PBEsol+DMFT gives CaCoAgGe2 in F222 a Sommerfeld coefficient γ of 18.095 mJ/(mol K²).
r²SCAN+rVV10 gives the potassium yttrium uranium sulfide K2YUS4 in P2/m, monoclinic a hull distance of 8 meV per atom, a cohesive energy of 5.05 eV atom⁻¹, a total density of states (TDOS) at EF of 0.10 per eV per atom, a bare linear specific-heat coefficient γb of 1.84 mJ/(mol K²), a theoretical density of 4.24 g cm⁻³ and a SOC-corrected formation energy of -1.974 eV atom⁻¹.
DFT-r2SCAN predicts that the calcium bismuth oxide Ca3BiO6 in R-3, rhombohedral has a hull distance of 86 meV per atom, a cohesive energy of 4.81 eV atom⁻¹, a total density of states (TDOS) at EF of 0.67 per eV per atom, a bare linear specific-heat coefficient γb of 15.8 mJ/(mol K²), a theoretical density of 4.66 g cm⁻³ and a SOC-corrected formation energy of -2.207 eV atom⁻¹.
PBEsol+DMFT gives the zirconium vanadium sulfide ZrVS2 in Pmma, orthorhombic (on the lattice of ZrTiS2) a Sommerfeld coefficient γ of 23.484 mJ/(mol K²).
DFT-r2SCAN gives intermetallic Sc2Ni6Al in P-3m1, trigonal a hull distance of 81 meV per atom, a cohesive energy of 4.81 eV atom⁻¹, a total density of states (TDOS) at EF of 0.55 per eV per atom, a bare linear specific-heat coefficient γb of 11.70 mJ/(mol K²) and a theoretical density of 6.56 g cm⁻³.
r²SCAN, harmonic, at constant volume gives the strontium beryllium bismuth hydride SrBeBiH in R-3m, rhombohedral a harmonic vibrational heat capacity at 298 K calculated with r2SCAN of 72.8 J/(mol K).
DFT-r2SCAN predicts that a-Co0.5Nb0.2Ni0.15Si0.15 (remark: a learned potential made the glass; some cells are partly ordered) has a vibrational contribution to the entropy at room temperature of 3.49 k_B per atom and a zero point energy EZP of 38.8 meV per atom.
DFT-r2SCAN predicts that half-Heusler TiPtGe in F-43m, cubic has a direction-averaged CLTE at room temperature of 6.889 ×10⁻⁶ K⁻¹, a mode-averaged Grüneisen parameter at room temperature of 1.593, an isobaric heat capacity at room temperature of 69.90 J/(mol K) and an entropy at 298.15 K of 90.66 J/(mol K).
PBEsol+DMFT predicts that intermetallic Re3FeCo4 in I4/mmm, tetragonal has a Sommerfeld coefficient γ of 45.104 mJ/(mol K²).
DFT-r2SCAN gives Ca3Mg2Cu2P4 in P-3m1 a CV at 50 K of 48 J/(mol K), a CV at 100 K of 141 J/(mol K), a CV at 200 K of 223 J/(mol K), a CV at 298 K of 249 J/(mol K), a CV at 600 K of 267 J/(mol K) and a CV at 1000 K of 272 J/(mol K).
DFT-r2SCAN predicts that intermetallic Mg5Pt2Bi2 in Cmce, orthorhombic has a hull distance of 87 meV per atom, a cohesive energy of 3.22 eV atom⁻¹, a total density of states (TDOS) at EF of 0.27 per eV per atom, a bare linear specific-heat coefficient γb of 5.76 mJ/(mol K²), a theoretical density of 7.86 g cm⁻³ and a SOC-corrected formation energy of -0.481 eV atom⁻¹.
PBEsol+DMFT gives intermetallic MoPd4 in R-3m, rhombohedral a Sommerfeld coefficient γ of 15.250 mJ/(mol K²).
PBEsol+DMFT gives the hafnium vanadium boride HfV3B8 in P6/mmm, hexagonal a Sommerfeld coefficient γ of 11.23 mJ/(mol K²).
DFT-r2SCAN predicts that intermetallic MoAl3 in C2/m, monoclinic has a hull distance of 0.0 meV per atom, a cohesive energy of 4.46 eV atom⁻¹, a total density of states (TDOS) at EF of 0.02 per eV per atom, a bare linear specific-heat coefficient γb of 0.24 mJ/(mol K²) and a theoretical density of 4.91 g cm⁻³.
DFT-r2SCAN predicts that CaNiGaSi in R3m has a hull distance of 100 meV per atom, a cohesive energy of 4.09 eV atom⁻¹, a total density of states (TDOS) at EF of 0.38 per eV per atom, a bare linear specific-heat coefficient γb of 3.60 mJ/(mol K²) and a theoretical density of 4.44 g cm⁻³.
PBEsol+DMFT predicts that the barium manganese nitride Ba2MnN3 in P-1, triclinic has a Sommerfeld coefficient γ of 8.298 mJ/(mol K²).